DFT results

According to DFT-r2SCAN, Ti₉Si₁₂Se₂S in F222, no. 22 has a total magnetic moment per formula unit of 0.00 Bohr magnetons.